{"compound": "sinoite (N2OSi2)", "system": "(V_Si–H_i) defect complex", "method": "HSE06", "remark": "v_Si(-3) may not be converged; v_Si can rearrange into a lower defect", "binding energy Eb (isolated defects minus complex) for V_Si′′′ + H_i^• -> (V_Si-H_i)′′ [eV]": 4.24}
{"compound": "m-HfO2", "system": "(In_Hf–Ta_Hf) defect complex", "method": "r²SCAN", "binding energy Eb (isolated defects minus complex) for In_Hf′ + Ta_Hf^• -> (In_Hf-Ta_Hf)^× [eV]": 0.30, "binding energy Eb (isolated defects minus complex) for In_Hf′ + Ta_Hf^× -> (In_Hf-Ta_Hf)′ [eV]": 0.10, "binding energy Eb (isolated defects minus complex) for In_Hf′ + Ta_Hf′ -> (In_Hf-Ta_Hf)′′ [eV]": -0.10}
{"compound": "zincite (OZn)", "system": "(Ag_Zn–S_O) defect complex", "method": "HSE06", "remark": "the host may rearrange around S_O(+2)", "binding energy Eb (isolated defects minus complex) for Ag_Zn^• + S_O^•• -> (Ag_Zn-S_O)^••• [eV]": 2.39}
{"compound": "bixbyite In2O3", "space_group": "Ia-3", "system": "vacancy of In next to a vacancy of O", "method": "r²SCAN", "binding energy Eb (isolated defects minus complex) for V_In′′′ + V_O^•• -> (V_In-V_O)′ [eV]": 3.19}
{"compound": "β-N4Si3", "system": "(Al_Si–O_N) defect complex", "method": "HSE06", "remark": "the host may rearrange around Al_Si–O_N(-2); the host may rearrange around O_N(-3); some electrons of O_N(-3) may be the host's own", "binding energy Eb (isolated defects minus complex) for Fermi energy at the conduction band edge [eV]": -1.42}
{"compound": "rutile SnO2", "space_group": "P42/mnm", "system": "vacancy of O next to a vacancy of O", "method": "HSE06", "binding energy Eb (isolated defects minus complex) for Fermi energy at mid-gap [eV]": -0.37, "binding energy Eb (isolated defects minus complex) for Fermi energy at the conduction band edge [eV]": 0.86, "binding energy Eb (isolated defects minus complex) for neutral pair from neutral constituents [eV]": 0.86}
{"compound": "diamond cubic Si", "space_group": "Fd-3m", "system": "(Sn_Si–V_Si) defect complex", "method": "HSE06", "remark": "the host may rearrange around v_Si(-2)", "binding energy Eb (isolated defects minus complex) for Fermi energy at the conduction band edge [eV]": 1.31}
{"compound": "cubic diamond (C)", "system": "(P_C–Si_C) defect complex", "method": "HSE06", "binding energy Eb (isolated defects minus complex) for Fermi energy at the valence band edge [eV]": -1.85, "binding energy Eb (isolated defects minus complex) for Fermi energy at mid-gap [eV]": -1.85, "binding energy Eb (isolated defects minus complex) for neutral pair from neutral constituents [eV]": -1.74}
{"compound": "cubic Sc2O3", "space_group": "Ia-3", "system": "Si on Sc's site next to a vacancy of O", "method": "HSE06", "binding energy Eb (isolated defects minus complex) for Si_Sc^• + V_O^•• -> (Si_Sc-V_O)^••• [eV]": 0.67, "binding energy Eb (isolated defects minus complex) for Si_Sc^• + V_O^• -> (Si_Sc-V_O)^•• [eV]": 0.40, "binding energy Eb (isolated defects minus complex) for Si_Sc^• + V_O^× -> (Si_Sc-V_O)^• [eV]": 0.51, "binding energy Eb (isolated defects minus complex) for Si_Sc′ + V_O^× -> (Si_Sc-V_O)′ [eV]": 1.16, "binding energy Eb (isolated defects minus complex) for Si_Sc′ + V_O′ + e⁻ -> (Si_Sc-V_O)′′′ [eV]": 1.87}
{"compound": "zinc-blende AsGa", "system": "(As_Ga–S_As) defect complex", "method": "HSE06", "binding energy Eb (isolated defects minus complex) for As_Ga^× + S_As^• -> (As_Ga-S_As)^• [eV]": 0.93}
{"compound": "zinc-blende AlAs", "space_group": "F-43m", "system": "C on As's site next to a vacancy of Al", "method": "HSE06", "remark": "C_As–v_Al(0) can rearrange into a lower defect; C_As–v_Al can rearrange into a lower defect; v_Al can rearrange into a lower defect", "binding energy Eb (isolated defects minus complex) for neutral pair from neutral constituents [eV]": 0.10}
{"compound": "h-BN", "space_group": "P63/mmc", "system": "(N_B–H_i) defect complex", "method": "PBE0", "remark": "the host may rearrange around N_B(-1)", "binding energy Eb (isolated defects minus complex) for N_B′ + H_i′ -> (N_B-H_i)′′ [eV]": 1.78}
{"compound": "sapphire (Al2O3)", "system": "(Ga_Al–V_O) defect complex", "method": "PBE0", "remark": "some electrons of Ga_Al(-2) may be the host's own", "binding energy Eb (isolated defects minus complex) for Ga_Al′′ + V_O^× -> (Ga_Al-V_O)′′ [eV]": 1.79}
{"compound": "monoclinic O2Zr", "system": "(Sr_Zr–Ti_Zr) defect complex", "method": "HSE06", "remark": "the host may rearrange around Sr_Zr–Ti_Zr(0); the host may rearrange around Sr_Zr(+2); the host may rearrange around Ti_Zr(+2)", "binding energy Eb (isolated defects minus complex) for Fermi level at the host's own trapped hole's level [eV]": 0.22}
{"compound": "2H-S2W", "system": "(Ta_W–V_W) defect complex", "method": "HSE06", "remark": "Ta_W–v_W(-3) may not be converged; v_W(-3) may not be converged", "binding energy Eb (isolated defects minus complex) for Fermi energy at the conduction band edge [eV]": -0.69}
{"compound": "rhombohedral perovskite AlLaO3", "system": "(Hf_Al–Si_Al) defect complex", "method": "r²SCAN", "binding energy Eb (isolated defects minus complex) for Hf_Al^• + Si_Al^• -> (Hf_Al-Si_Al)^•• [eV]": -0.01}
{"compound": "β-Ga2O3", "space_group": "C2/m", "system": "Be on Ga's site next to Cl on O's site", "method": "HSE06", "binding energy Eb (isolated defects minus complex) for Be_Ga^• + Cl_O^• -> (Be_Ga-Cl_O)^•• [eV]": 0.56, "binding energy Eb (isolated defects minus complex) for Be_Ga^× + Cl_O^• -> (Be_Ga-Cl_O)^• [eV]": 0.78, "binding energy Eb (isolated defects minus complex) for Be_Ga′ + Cl_O^• -> (Be_Ga-Cl_O)^× [eV]": 1.41}
{"compound": "zinc-blende GaP", "space_group": "F-43m", "system": "N on P's site next to S on P's site", "method": "r²SCAN", "binding energy Eb (isolated defects minus complex) for N_P^× + S_P^• -> (N_P-S_P)^• [eV]": 0.03}
{"compound": "HfZrO4", "space_group": "Pc", "system": "Al on Hf's site next to Sr on Hf's site, an ordered alloy", "method": "HSE06", "binding energy Eb (isolated defects minus complex) for Fermi energy at mid-gap [eV]": 0.12, "binding energy Eb (isolated defects minus complex) for Fermi energy at the conduction band edge [eV]": 0.12}
{"compound": "α-quartz O2Si", "space_group": "P3221", "system": "(Mg_Si–S_O) defect complex", "method": "HSE06", "remark": "the host may rearrange around Mg_Si(+1); a lower state of Mg_Si(+1) may be missing", "binding energy Eb (isolated defects minus complex) for Mg_Si^• + S_O^• -> (Mg_Si-S_O)^•• [eV]": 6.50}
{"compound": "zircon-type HfO4Si", "system": "(B_Si–La_Hf) defect complex", "method": "PBE0", "binding energy Eb (isolated defects minus complex) for B_Si^• + La_Hf′ -> (B_Si-La_Hf)^× [eV]": 1.58, "binding energy Eb (isolated defects minus complex) for B_Si^× + La_Hf′ -> (B_Si-La_Hf)′ [eV]": 0.60, "binding energy Eb (isolated defects minus complex) for B_Si′ + La_Hf′ -> (B_Si-La_Hf)′′ [eV]": -0.08}
{"compound": "rutile O2Ti", "space_group": "P42/mnm", "system": "(Mg_Ti–Mg_Ti) defect complex", "method": "HSE06", "remark": "sensitive to the host's soft mode; Mg_Ti–Mg_Ti(-4) may not be converged", "binding energy Eb (isolated defects minus complex) for Fermi energy at mid-gap [eV]": -0.04, "binding energy Eb (isolated defects minus complex) for Fermi level at the host's own trapped electron's level [eV]": -0.04}
{"compound": "C-type O3Y2", "system": "(Hf_Y–Hf_Y) defect complex", "method": "r²SCAN", "binding energy Eb (isolated defects minus complex) for Hf_Y^• + Hf_Y^• -> (Hf_Y-Hf_Y)^•• [eV]": -0.30, "binding energy Eb (isolated defects minus complex) for Hf_Y^× + Hf_Y^• -> (Hf_Y-Hf_Y)^• [eV]": -0.02, "binding energy Eb (isolated defects minus complex) for Hf_Y^× + Hf_Y^× -> (Hf_Y-Hf_Y)^× [eV]": 0.03, "binding energy Eb (isolated defects minus complex) for Hf_Y′ + Hf_Y^× -> (Hf_Y-Hf_Y)′ [eV]": 0.26}
{"compound": "wurtzite GaN", "space_group": "P63mc", "system": "Ca on Ga's site next to Mn on Ga's site", "method": "r²SCAN", "binding energy Eb (isolated defects minus complex) for Ca_Ga^× + Mn_Ga^• -> (Ca_Ga-Mn_Ga)^• [eV]": 1.46, "binding energy Eb (isolated defects minus complex) for Ca_Ga′ + Mn_Ga^• -> (Ca_Ga-Mn_Ga)^× [eV]": 0.83, "binding energy Eb (isolated defects minus complex) for Ca_Ga′ + Mn_Ga^× -> (Ca_Ga-Mn_Ga)′ [eV]": 0.36, "binding energy Eb (isolated defects minus complex) for Ca_Ga′ + Mn_Ga′ -> (Ca_Ga-Mn_Ga)′′ [eV]": -0.43}